Simulation summary

crystal	symmetry	system	functional	remark	surface energy σ [J m-2]
monoclinic CoGe(510) slab	-	non-spin-polarized	RPBE	-	1.31
Ru2PtNiAl4(110) slab	P4mm	6.4-Å-thick slab	PBEsol	-	2.01
AgCuGa2O4(20-21) slab	P-6m2	-	r2SCAN	may be polar	1.07
Bi3MgO6(21-31) slab	R-3	-	r2SCAN	perhaps lowered by a distortion	0.23